At the r²SCAN level, Mg2(CH2O2N)(BO3) [Ama2] shows a ΔH_f of -1.91 eV/atom.
According to r²SCAN, LaCoPdSi2 [I-4m2] has a number of 5d electrons per lanthanum atom in filled states of 2.3, an occupied La 5d band centre relative to E_F of -2.65 eV, a number of 4f electrons per lanthanum atom in filled states of 0.2, an occupied La 4f band centre relative to E_F of -2.11 eV, a number of 3d electrons per cobalt atom in filled states of 7.8 and an occupied Co 3d band centre relative to E_F of -2.24 eV.
According to r²SCAN, VGa12Al6 [R-3] has an average interband contribution to Im(ε) in the 800–2500 nm range of 81.
According to r²SCAN, Y3Fe2Ru4 [P-1] has a calculated density of 8.30 g cm⁻³, a formation energy with respect to competing phases of 0 meV/atom, a cohesion energy of 5.46 eV/atom and a DOS at the Fermi level of 0.82 per eV per atom.
According to r²SCAN, MgRhAu [Cm] has a bulk elastic modulus of 142 GPa.
According to r2SCAN+U, Zn2Ti2O5 [Pmn21] has a net spin moment of 0.00 μB/atom.
According to r²SCAN, La3Ni2PtZn3 [P-62m] has a L* (CIELAB colour) of 79, an a* of 1, a color parameter b* of -1 and a CIELAB chroma C* of 1.
At the HSE level, Na3Zn2O4 [Pnnm] shows a calculated band-gap energy of 0.00 eV.
At the PET-OMat-S (machine-learned potential) level, Mg3Cu2Pb2P4 [P-3m1] shows a volume per atom of 20.1 Å³/atom.
According to r²SCAN, YIn(AsO4)2 [I-4m2] (at 600 K) has a median mean free path of heat-carrying phonons of 10 nm, a v_median of heat-carrying phonons of 3.2 km/s and a τ_median of heat-conducting phonons of 3.0 ps.
At the HSE06 + spin-orbit coupling level, holes in C12H14O16Zn3 [P-1] (remark: The holes are so heavy that they may hop rather than move in bands, which the calculation assumes) shows a Seebeck coefficient at 300 K and a carrier concentration of 1e+18 cm⁻³ of 729 μV K⁻¹, a Seebeck coefficient at 300 K and a carrier concentration of 1e+19 cm⁻³ of 531 μV K⁻¹, a Seebeck coefficient at 300 K and a carrier concentration of 1e+20 cm⁻³ of 331 μV K⁻¹ and a Seebeck coefficient at 300 K and a carrier concentration of 1e+21 cm⁻³ of 119 μV K⁻¹.
At the r2SCAN+rVV10 with HSE06 band edges level, a carbon atom occupying an antimony lattice site (C_Sb) in Ga7AlSb8 [F-43m] (site 16e at 0.37 0.37 0.37, in the growth that favours it most) shows an E_f(q = 0, E_F = E_VBM) of 2.47 eV and an E_f(q = -1, E_F = E_VBM) of 2.49 eV.
According to HSE06 + spin-orbit coupling, holes in Rb2ZrF6 [P-3m1] (remark: The holes are so heavy that they may hop rather than move in bands, which the calculation assumes) has a Seebeck coefficient at 900 K and a carrier concentration of 1e+18 cm⁻³ of 950 μV K⁻¹, a Seebeck coefficient at 900 K and a carrier concentration of 1e+19 cm⁻³ of 752 μV K⁻¹, a Seebeck coefficient at 900 K and a carrier concentration of 1e+20 cm⁻³ of 553 μV K⁻¹ and a Seebeck coefficient at 900 K and a carrier concentration of 1e+21 cm⁻³ of 355 μV K⁻¹.
At the r2SCAN+U level, a neutral oxygen-site vacancy (V_O) in brownmillerite-type Sr2Co2O5 [Ima2] (site 8c at 0.0 0.75 0.25, O-rich) shows an energy of formation of 1.03 eV.
At the r²SCAN level, ScAg2Zn [F-43m] shows a wavelength of the reflectance dip of 420 nm and a dip reflectivity R_dip of 33 %.
At the r²SCAN level, a cadmium atom occupying an aluminum lattice site (Cd_Al) (8-fold site) in HfNi4Al3 [R-3m] (1 in 12) shows a unit cell dimension a of 4.190 Å, a c of 20.54 Å, an avg. dopant–NN distance (8 neighbors) of 2.654 Å and a volumetric strain based on volume per atom of 1.411 %.
At the r2SCAN+U and HSE06 level, Rb7GdFe6O2(PO4)8 [P-1] shows a largest ω_LO among the polar modes of 1172 cm-1.
According to r2SCAN+U, BaCo3O6 [C2/m] (at 600 K) has an a-axis lattice thermal conductivity of a single 100 nm grain of 16 W/mK, a κ_L along b in a single 100 nm grain of 15 W/mK and a lattice contribution to the thermal conductivity along c within one grain of size 100 nm of 2.7 W/mK.
At the r2SCAN+rVV10 level, C8H6ClN3O [P-1] shows a minimum hydrogen–nitrogen bond distance d_min of 1.03 Å, a minimum carbon–hydrogen bond distance d_min of 1.08 Å, a minimum carbon–oxygen bond distance d_min of 1.24 Å, a minimum carbon–nitrogen bond distance d_min of 1.30 Å, a first-neighbor distance r(C–C) of 1.38 Å and a first-neighbor distance r(N–N) of 1.38 Å.
At the r²SCAN level, Y4SiPTe2 [P2/m] shows a unit cell dimension a of 7.241 Å, a b-axis length of 4.181 Å and a c of 7.466 Å.
At the BSE on r2SCAN level, beta-HgCrO4 shows a linear dichroism at the O 1s absorption edge of 3.43 Mb and a BSE core-exciton binding energy of the first O K-edge peak of 1.9 eV.
At the GGA-PBEsol level, UFe2Si2 [I4/mmm] (remark: without LO-TO splitting) shows an ω_max(Γ) of 467 cm-1.
According to HSE, Ag2Al2SeS3 (20-1) [C2] (Ag-terminated, with S beneath, from the bulk band edges) has a surface ionisation energy of 6.45 eV.
According to r2SCAN+rVV10, Ba2SrYS4 [P2/m] has a bare intraband plasma frequency ħω_p of 3.31 eV, a minimum unscreened plasma energy over polarizations of 3.13 eV, a lowest plasmon energy of 1.51 eV, an onset of interband transitions of 0.73 eV, a transparency window width above the plasmon energy of 2.01 eV and a solar energy absorption of an opaque layer of 67 %.
According to r²SCAN, TbP [Fm-3m] has an Im ε_inter at ħω = 3 eV of 8.7 and an Im ε_inter at ħω = 5 eV of 8.6.
According to PBEsol+DMFT at 600 K with U = 5.8 eV and a fixed double counting, paramagnetic, Ti4CrGa3 [I4/mcm] (u: 5.8, double counting: fixed, bands: pbesol, kelvin: 600) has a charge gap of the paramagnetic DMFT solution of 0.0 eV, a correlation-induced mass enhancement calculated with DMFT of 1.63, a γ per formula unit (DMFT) of 38.9 mJ/(mol K²), a largest dynamically screened local magnetic moment along a single axis in the paramagnetic phase (DMFT) of 1.35 μB and a maximum root-mean-square z component of the instantaneous local moment in DMFT of 2.59 μB.
At the r²SCAN level, Ag6TeSe6 [R-3m] shows a ΔH_f of -0.02 eV/atom.
According to r²SCAN, diffusion of interstitial fluorine in zincblende BAs (-1 charge state) has an energy barrier for three-dimensional migration of 0.84 eV.
According to r²SCAN, La5PdGe2 [Pbam] has a zz component of the Pd electric-field-gradient tensor in its principal axis system of -10.5 ×10²¹ V/m², a (V_xx − V_yy)/V_zz at the Pd site of 0.88, an absolute value of eQV_zz/h at the palladium nucleus of 167 MHz, a highest pure quadrupole resonance frequency of palladium of 45.1 MHz, a zz component of the Ge electric-field-gradient tensor in its principal axis system of -3.40 ×10²¹ V/m² and a (V_xx − V_yy)/V_zz at the Ge site of 0.98.
According to WC, CrIr2Ge [Fm-3m] has a DOS near E_F (about ±0.2 eV) of 0.743 states/eV per atom, an average Fermi velocity of 2.338 10⁵ m/s, a degree of spin polarisation around E_F of 72.76 % and a maximum site-projected spin moment of 2.681 μB.
At the r2SCAN+rVV10 level, La4Cu3Sb8 [I-42m] shows an ε′(633 nm) of 6.0 and an ε_2 at 633 nm of 12.
At the r²SCAN level, Sc3CuAu2Zn3 [P-62m] shows a bare intraband plasma frequency ħω_p of 4.68 eV, a minimum unscreened plasma energy over polarizations of 3.90 eV, a lowest plasmon energy of 12.36 eV, a −ε′/ε″ (633 nm) of 0.35, a solar energy absorption of an opaque layer of 37 % and a fraction of daylight transmitted by a 10-nm-thick film of 26 %.